Within PET-OMat-S (machine-learned potential), ScPdGa5 (No. 123) is found to have an elastic constant C44 of 33.20 GPa, a ν (Hill average) of 0.319, a longitudinal acoustic velocity (polycrystalline average) of 4.310 km/s, a polycrystalline shear wave velocity of 2.220 km/s and a Debye temperature ΘD from the average sound velocity of 283.3 K.